Simulation summary

With r2SCAN+rVV10, we obtain for Cs3Na2I3Cl2 in I4/mmm, no. 139 a valence-band separation E_v1 − E_v2 of 0.00 eV.

Calculations on the barium vacancy (VBa) in BaRh2Si9 in C2/c, no. 15 (in the growth that favours it most) with r2SCAN with HSE06 band edges yield a defect formation energy ΔH_D,q (q = 0, E_F = E_V) of 2.50 eV, a defect formation energy ΔH_D,q (q = -1, E_F = E_V) of 2.50 eV and a defect formation energy ΔH_D,q (q = -2, E_F = E_V) of 2.51 eV.

With r²SCAN, we obtain for LaHo3S6 in P21/m, no. 11 (remark: 4f levels left out) a linear pressure coefficient of E_g of -37.2 meV/GPa, a computed volume deformation potential of the band gap a_V of 2.88 eV, a computed volume deformation potential of the minimum direct band gap of 2.88 eV and a B of 77.2 GPa.

With HSE06, we obtain for ZnS (zinc(II) sulfide) in R3m, no. 160 (+4.5% biaxial strain in the (0001) plane, other dimensions held) a computed minimum direct band gap of 2.807 eV, a strain-induced change in total energy of 41.12 meV per atom and a ⟨σ_∥⟩ (tension positive) of 6.633 GPa. Experiment gives unstrained ZnS (sphalerite, F-43m) a band gap of 3.6 eV (at Γ).

With r²SCAN, we obtain for CuCd2InS4 in I-42m an optical dielectric constant calculated with r2SCAN of 7.19.

With HSE06, we obtain for C on N's site in ZnBeGe2N4 in I-4 a trap level E_t − E_v (0/1+) of 0.02 eV, a trap depth E_c − E_t (0/1+) of 3.80 eV, a trap level E_t − E_v (1-/0) of 1.48 eV and a trap depth E_c − E_t (1-/0) of 2.34 eV.

Calculations on K3CdNp2O9 in P-3m1, no. 164 with r²SCAN yield a ΔH_f of -2.46 eV/atom.

Calculations on cubic perovskite strontium titanium oxide with OFR2 yield an absorption edge at α = 10 μm⁻¹ of 2.755 eV, a R(589 nm) of 21.87 %, a n at 589 nm of 2.757, a k (589 nm) of 0.000, a n at 193 nm of 1.818 and a k (193 nm) of 0.747. In experiments on it, the refractive index is 2.409 (cubic, at 589 nm, synthetic).

With HSE06, we obtain for LaLu2Cu in P4mm, no. 99 a lowest zone-center optical phonon frequency (negative if imaginary) of 59.79 1/cm.

With r2SCAN shifted to the HSE06 gap, we obtain for Ag2GeS3 in P21/c, no. 14 a RI (long-wavelength limit) of 2.49, an optical dielectric constant of 6.19, a n at 589 nm of 2.70, an optical birefringence (λ → ∞) of 0.063, a birefringence at 589 nm of 0.096 and an optical absorption edge at 1 μm⁻¹ (direct transitions only) of 2.29 eV.

Calculations on C23H15BrO in P21, no. 4 with r2SCAN+rVV10 yield a b-axis electron effective mass of 4.0 m₀ and an electron effective mass along [101] of 13 m₀.

With r²SCAN, we obtain for Mo2NiRh6 in C2/m, no. 12 a reflectance at 450 nm of 73 %, a reflectance at 550 nm of 71 %, a reflectance at 633 nm of 71 % and a reflectance at 650 nm of 71 %.

Calculations on the (010) surface of GaAlTe3 in Cc (12.6 Å film) with HSE06 yield an E_surf of 0.32 J m⁻².

With HSE06, we obtain for Mn2CoSn in F-43m, no. 216 (+1% biaxial strain in the (111) plane) a computed VBM–CBM gap of 0.00 eV.

Calculations on Sc3ZnGa2 in P4/mmm, no. 123 with r²SCAN yield a 11 component of the elastic stiffness tensor in Voigt notation of 116 GPa, a 12 component of the elastic stiffness tensor in Voigt notation of 66.9 GPa, a 13 component of the elastic stiffness tensor in Voigt notation of 70.5 GPa, a 33 component of the elastic stiffness tensor in Voigt notation of 112 GPa, a 44 component of the elastic stiffness tensor in Voigt notation of 79.1 GPa and a 66 component of the elastic stiffness tensor in Voigt notation of 78.9 GPa.

With HSE06 + spin-orbit coupling, we obtain for the interface of Hg0.1875Mg0.8125Se0.9375Te0.0625 with CdS1−xTex (x = 0.5), pseudomorphic on GaSb(110) a conduction band offset ΔE_c (positive if lower in Hg0.1875Mg0.8125Se0.9375Te0.0625) of -0.178 eV, a valence band offset ΔE_v (positive if lower in CdS0.5Te0.5) of -0.606 eV, a computed energy gap of Hg0.1875Mg0.8125Se0.9375Te0.0625 of 2.126 eV and a computed energy gap of CdS0.5Te0.5 of 1.342 eV.

Calculations on LiAl2(OH)6Br layered double hydroxide with r2SCAN+rVV10 yield a number of electrons in occupied 3p states per Al atom of 0.7, a VBM-referenced center of mass of the occupied Al 3p partial DOS of -4.54 eV, a number of electrons in occupied 2p states per O atom of 5.1, a VBM-referenced center of mass of the occupied O 2p partial DOS of -3.36 eV, a number of electrons in occupied 1s states per H atom of 0.3 and a VBM-referenced center of mass of the occupied H 1s partial DOS of -6.18 eV.

Calculations on Cu2AgAu9 in P4/mmm with r²SCAN yield a Cu–Au nearest-neighbor distance of 2.82 Å, a closest Au–Au contact distance of 2.83 Å and an Ag–Au nearest-neighbor distance of 2.86 Å.

With r²SCAN, we obtain for BaSr3Sn4O12 in Pm, no. 6 a 44 component of the elastic stiffness tensor in Voigt notation of 89.2 GPa, a 55 component of the elastic stiffness tensor in Voigt notation of 62.2 GPa, a 66 component of the elastic stiffness tensor in Voigt notation of 89.9 GPa, a 15 component of the elastic stiffness tensor in Voigt notation of 1.2 GPa, a 25 component of the elastic stiffness tensor in Voigt notation of 9.0 GPa and a 35 component of the elastic stiffness tensor in Voigt notation of 1.0 GPa.

Calculations on an iron interstitial defect (Fe(i)) in InAlP2 in P-4m2, no. 115 with r2SCAN, against HSE06's band edges yield a donor level below the CBM of 0.57 eV, an acceptor CTL w.r.t. VBM of 2.11 eV and a trap depth of the deepest defect level, relative to the nearest band edge of 0.57 eV.

Calculations on P6/mmm BaAg5(0001) on Fm-3m Ag(111) with r2SCAN+rVV10 yield an ideal work of separation of 2.14 J m⁻², a shortest nearest-neighbor distance across the interface of 2.83 Å and a contact potential difference Φ(BaAg5) − Φ(Ag) of -0.261 eV.

Calculations on amorphous aluminum boron silicon oxynitride (Al0.45B0.39Si0.16O0.694N0.591) with r2SCAN+rVV10 (remark: a learned potential made the glass) yield a mean Born charge of Al of 2.80 e, a mean Born charge of B of 2.05 e, a mean Born charge of N of -2.14 e, a mean Born charge of O of -1.87 e and a mean Born charge of Si of 3.23 e.

Calculations on LiNiH3 in Pm-3m with r²SCAN yield a highest phonon energy ħω_max of 230 meV.

Calculations on barium replacing strontium (BaSr) in SrGaSi in I41md, no. 109 (1 in 10) with LDA (remark: doubtful: it includes the strain energy of another functional's geometry) yield a substitutional energy of 0.26 eV.